r²SCAN run on Y₂GeO₅ (#15) finished: rms atomic displacement of yttrium per Cartesian direction at 298 K = 0.072 Å, rms atomic displacement of germanium per Cartesian direction at 298 K = 0.067 Å, rms atomic displacement of oxygen per Cartesian direction at 298 K = 0.094 Å
r²SCAN run on Sc₂ZrSnB (#123) finished: N(E_F) with SOC = 0.42 per eV per atom
r²SCAN run on Ca₂CuO₃ (#71), point defect P(Cu), 1-in-5 replacement finished: unit-cell edge length a = 3.344 Å, b-axis lattice constant = 3.710 Å, c lattice constant = 12.30 Å, average bond length at the dopant site (4 nearest neighbors) = 1.867 Å, lattice volume change on a per-atom basis = 2.624 %
r²SCAN with HSE06 band edges run on Sc2WO6 (P42/mnm), C on O's site, site 8j at 0.31 0.31 0.35 (remark: further charges may be stable) finished: unpaired electron number in the q = +4 state = 0.00, unpaired electron number in the q = +3 state = 1, unpaired electron number in the q = -2 state = 0.00
DSH+SOC run on LaInF₆ (#225), biaxially strained by +1% in the (001) plane finished: theoretical direct gap E_g,dir = 12.70 eV
r²SCAN run on Sr₆Ga₂RuO₁₂ (#12) finished: vibrational Helmholtz energy A_vib at 50 K = 53 meV atom⁻¹, vibrational Helmholtz energy A_vib at 100 K = 51 meV atom⁻¹, vibrational Helmholtz energy A_vib at 200 K = 39 meV atom⁻¹, vibrational Helmholtz energy A_vib at 298 K = 19 meV atom⁻¹, vibrational Helmholtz energy A_vib at 600 K = -82 meV atom⁻¹, vibrational Helmholtz energy A_vib at 1000 K = -274 meV atom⁻¹
r²SCAN+U run on CrVO₃ (#5) finished: shortest V–O distance = 1.94 Å, shortest Cr–O distance = 1.95 Å
RPA@r²SCAN run on SrCaAuSb (F-43m) finished: formation enthalpy = -0.97 eV atom⁻¹
r²SCAN+rVV10 run on C₁₂H₁₉BiCl₂N₂ (#2) finished: energy spacing of the two uppermost valence bands = 0.02 eV
r²SCAN run on Sm2CuIn3 (P3m1) finished: formation enthalpy = -0.57 eV atom⁻¹
r²SCAN+rVV10 run on C₁₁H₉N₃ (#2) finished: shortest C–H distance = 1.08 Å, shortest C–N distance = 1.16 Å, d_NN(C–C) = 1.37 Å
r²SCAN run on K₂Ag₄S₃ (#12) finished: mass-specific isochoric heat capacity at 298 K = 0.357 J/g·K
r²SCAN run on Pt3Zn2Al (P-3m1) finished: zz component of the Zn electric-field-gradient tensor in its principal axis system = -0.33 ×10²¹ V/m², zinc electric field gradient (EFG) asymmetry parameter = 0.00, magnitude of C_Q(Zn) = 0.969 MHz, frequency of the uppermost Zn NQR line = 0.291 MHz, zz component of the Al electric-field-gradient tensor in its principal axis system = 0.51 ×10²¹ V/m², aluminum electric field gradient (EFG) asymmetry parameter = 0.00
HSE06 run on Cu₄PdO₅ (#66) finished: mean atomic volume = 11.1 Å³ per atom
r²SCAN+rVV10 run on LiAsF₆·3H₂O (#186) finished: mean atomic volume = 9.2 Å³ per atom
r²SCAN run on MgInGaS₄ (#82), T = 300 K finished: ω at 50% κ_ph accumulation = 42 1/cm, ω at 90% κ_ph accumulation = 97 1/cm
HSE06 run on h-BN, C(B)–N(B) center (remark: shallow levels aren't counted) finished: max. stable charge state = 2 e
r²SCAN run on SrMg₄Rh₂ (#136) finished: ε″ (interband, 0.5 eV) = 46, ε″ (interband, 0.75 eV) = 34, ε″ (interband, 1 eV) = 35, ε″ (interband, 1.25 eV) = 30, ε″ (interband, 1.5 eV) = 24, ε″ (interband, 2 eV) = 15
r²SCAN+rVV10 run on Rb₂TlCaBr₅ (#123) finished: shortest Ca–Br distance = 2.72 Å, shortest Tl–Br distance = 3.15 Å, shortest Rb–Br distance = 3.43 Å
r²SCAN run on HfCoNiPt (#47) finished: stiffness matrix element C44 = 139 GPa, stiffness matrix element C55 = 135 GPa, stiffness matrix element C66 = 146 GPa
r²SCAN+rVV10 run on (01-12)-oriented Bi₈Te₃ surface (#166), terminated by Bi over Bi and Te finished: work function φ = 4.28 eV
MS-B86bl run on L12 TiPt3 (Pm-3m) (remark: doubtful: the average over energy may be far from the value at the Fermi level itself, and can even change the other way) finished: average DOS within approximately ±0.4 eV of the Fermi level = 0.626 states/eV per atom
SevenNet-l3i5+D3(BJ) (machine-learned potential) run on YNbO₄ (#13) finished: K_0 = 149 GPa
r²SCAN+rVV10 with HSE06 band edges run on orthorhombic BaMgF₄(010) with a tetragonal BaCu₂O₂(001) overlayer finished: VBO (BaCu₂O₂ − BaMgF₄) = 5.18 eV, CBO (BaCu₂O₂ − BaMgF₄) = -1.70 eV